CuTe(001) deposited on tetragonal GeO₂(100) by r2SCAN+rVV10 (remark: this method failed a lab check: work of separation) → work of separation W_sep 0.28 J m-2
Mo(110) coating on HfN(001) by r2SCAN+rVV10 → work of separation W_sep 3.69 J m-2, interfacial work of adhesion (bounded above by 2γ of the metal) 3.69 J m-2, θc 84.6 deg, metal–substrate distance 2.32 angstrom
Sn(110) deposited on ScNi₂(111) by r2SCAN+rVV10 → work of separation W_sep 2.74 J m-2, d_min (film–substrate) 2.42 angstrom, ΔΦ (Sn relative to ScNi₂) 0.763 eV
As(0001) deposited on Cu₃Al(001) by r2SCAN+rVV10 → work of separation W_sep 1.01 J m-2, d_min (film–substrate) 2.34 angstrom, ΔΦ (As relative to Cu₃Al) -0.32 eV
CuRhO₂(101̄1) deposited on monoclinic Ga₂O₃(100), lattice match 2 by r2SCAN+rVV10 → work of separation W_sep 1.45 J m-2, d_min (film–substrate) 1.92 angstrom, interface dipole potential 0.0851 eV
Ag(111) on YSi(010) (CrB structure) by r2SCAN+rVV10 (remark: this method failed its lab check) → work of separation W_sep 1.79 J m-2, interfacial work of adhesion (bounded above by 2γ of the metal) 1.79 J m-2, θc 63 deg
polar orthorhombic ZrO₂(100) deposited on Ge₄As₂Te₇(0001) by r2SCAN+rVV10 → work of separation W_sep 0.18 J m-2, d_min (film–substrate) 3.07 angstrom, interface dipole potential 0.28 eV
cubic CdSe(111)A deposited on Fe₂O₃(0001) by r2SCAN+rVV10 → work of separation W_sep 1.02 J m-2, d_min (film–substrate) 2.34 angstrom, interface dipole potential 1.04 eV